According to r2SCAN+rVV10, MgSn4As5 (P3m1) has an As 4p-band center vs. EF (occupied states) of -2.86 eV.
According to DFT (r2SCAN), La2Mn3Cu9As7 (P-6, #174) has a Cu 3d-band center vs. EF (occupied states) of -3.62 eV, an electron occupation of the 4s subshell per arsenic atom of 1.6, an As 4s-band center vs. EF (occupied states) of -12.12 eV, an electron occupation of the 4p subshell per arsenic atom of 4.2 and an As 4p-band center vs. EF (occupied states) of -4.27 eV.
According to r2SCAN+rVV10, AgSn2Se3S (R-3m) has a Se 4p-band center vs. EF (occupied states) of -3.55 eV, an electron occupation of the 3p subshell per sulfur atom of 4.6 and a S 3p-band center vs. EF (occupied states) of -4.02 eV.
According to r2SCAN+rVV10, Sn3Sb2Te (Fddd, #70) has a Sb 5p-band center vs. EF (occupied states) of -2.97 eV, an electron occupation of the 5s subshell per tellurium atom of 1.8, a Te 5s-band center vs. EF (occupied states) of -11.54 eV, an electron occupation of the 5p subshell per tellurium atom of 4.2 and a Te 5p-band center vs. EF (occupied states) of -3.14 eV.
At the DFT (r2SCAN) level, Y6SnSe2S3 (C2/m, #12) shows a Se 4p-band center vs. EF (occupied states) of -4.76 eV, an electron occupation of the 3p subshell per sulfur atom of 4.6 and a S 3p-band center vs. EF (occupied states) of -5.50 eV.
According to DFT (r2SCAN), PuFe2GeC (Cmcm) has a Ge 4s-band center vs. EF (occupied states) of -9.49 eV, an electron occupation of the 4p subshell per germanium atom of 3.0, a Ge 4p-band center vs. EF (occupied states) of -3.61 eV, an electron occupation of the 2p subshell per carbon atom of 3.1 and a C 2p-band center vs. EF (occupied states) of -3.36 eV.
At the DFT (r2SCAN) level, Y8CuSe4S3 (R-3m, #166) shows a S 3p-band center vs. EF (occupied states) of -5.47 eV.
According to r2SCAN+rVV10, La6As2TeSe3 (C2/m, #12) has an As 4p-band center vs. EF (occupied states) of -2.68 eV, an electron occupation of the 5s subshell per tellurium atom of 1.5, a Te 5s-band center vs. EF (occupied states) of -12.20 eV, an electron occupation of the 5p subshell per tellurium atom of 4.3, a Te 5p-band center vs. EF (occupied states) of -3.94 eV and an electron occupation of the 4p subshell per selenium atom of 4.5.
According to r2SCAN+rVV10, AuInSb2 (P2/m, #10) has a Sb 5s-band center vs. EF (occupied states) of -9.39 eV, an electron occupation of the 5p subshell per antimony atom of 3.3 and a Sb 5p-band center vs. EF (occupied states) of -3.40 eV.
According to r2SCAN+rVV10, Sn6AsTe3Se2 (C2/m, #12) has a Se 4p-band center vs. EF (occupied states) of -3.30 eV.
According to DFT (r2SCAN), Y6C2PS3 (C2/m) has a S 3p-band center vs. EF (occupied states) of -4.66 eV.